DFT results

formula, symmetry, system, functional, result
Hg2OCl, No. 15, -, DFT (r2SCAN), "CV,m at 50 K 43.2 J/(mol K); CV,m at 100 K 66.0 J/(mol K); CV,m at 200 K 84.4 J/(mol K); CV,m at 298 K 91.2 J/(mol K); CV,m at 600 K 97.2 J/(mol K); CV,m at 1000 K 98.8 J/(mol K)"
Ca6Ni5O15, No. 4, -, r2SCAN+U, "CV,m at 50 K 55 J/(mol K); CV,m at 100 K 179 J/(mol K); CV,m at 200 K 385 J/(mol K); CV,m at 298 K 497 J/(mol K); CV,m at 600 K 603 J/(mol K); CV,m at 1000 K 632 J/(mol K)"
Mg3Pd4Ag, No. 166, -, DFT (r2SCAN), E_above_hull 5 meV per atom; crystal binding energy relative to isolated atoms 3.64 eV per atom; N(EF) 0.38 per eV per atom; γ_band 7.20 mJ/(mol K²); theoretical density 8.01 g/cm^3
Ca3Au7Ge4, No. 44, -, DFT (r2SCAN), E_above_hull 14 meV per atom; crystal binding energy relative to isolated atoms 3.79 eV per atom; N(EF) 0.36 per eV per atom; γ_band 11.8 mJ/(mol K²); theoretical density 10.61 g/cm^3; heat of formation with spin-orbit effects included -0.539 eV per atom
Y2RhGe2, No. 127, -, DFT (r2SCAN), E_above_hull 47 meV per atom; crystal binding energy relative to isolated atoms 5.27 eV per atom; N(EF) 0.44 per eV per atom; γ_band 5.20 mJ/(mol K²); theoretical density 7.09 g/cm^3
Pr2MgNiO6, No. 148, element: Ni, "PBEsol, harmonic", "PBEsol first phonon gap edge ratio (upper/lower, 1 if gapless) 1.04; PBEsol zero-point energy 64.9 meV per atom; S_vib (298 K, PBEsol) 197 J/(mol K); Ni-projected mean phonon frequency from PBEsol 375 cm-1; mean force constant of Ni (PBEsol) 584 N/m; PBEsol rms displacement of Ni along one axis at 0 K 0.0316 Å"
TiRuNiAl, No. 99, -, DFT (PBEsol), minimum optical phonon frequency ω_min at the Γ point (imaginary modes negative) 171.7 cm-1; coefficient of linear expansion at 300 K averaged over the three principal axes 8.526 10⁻⁶/K; CTE perpendicular to c at 300 K 6.567 10⁻⁶/K; c-axis coefficient of thermal expansion (CTE) at 300 K 12.44 10⁻⁶/K; Grüneisen coefficient at a temperature of 300 K 1.765; isobaric heat capacity at 300 K 92.48 J/(mol K)
NiPt12O16, No. 2, -, r2SCAN+U, E_above_hull 0.0 meV per atom; N(EF) 0.33 per eV per atom; γ_band 22.6 mJ/(mol K²); theoretical density 12.44 g/cm^3; heat of formation with spin-orbit effects included -0.694 eV per atom
Rh3Bi2Se2, No. 12, -, DFT (r2SCAN), E_above_hull 41 meV per atom; crystal binding energy relative to isolated atoms 4.07 eV per atom; N(EF) 0.41 per eV per atom; γ_band 6.79 mJ/(mol K²); theoretical density 9.89 g/cm^3; heat of formation with spin-orbit effects included -0.319 eV per atom
RuSi, No. 12, -, PBEsol+DMFT, electronic specific heat coefficient 6.058 mJ/(mol K²)
Ba3Pd4Bi2As2, P-3m1, -, r2SCAN+rVV10, E_above_hull 95 meV per atom; crystal binding energy relative to isolated atoms 4.05 eV per atom; N(EF) 0.46 per eV per atom; γ_band 11.9 mJ/(mol K²); theoretical density 7.80 g/cm^3; heat of formation with spin-orbit effects included -0.796 eV per atom
Sr3HgF8, No. 221, -, DFT (r2SCAN), coefficient of linear expansion at 300 K averaged over the three principal axes 18.03 10⁻⁶/K; Grüneisen coefficient at a temperature of 300 K 1.858; isobaric heat capacity at 300 K 280.3 J/(mol K); standard entropy at 298.15 K 342.5 J/(mol K)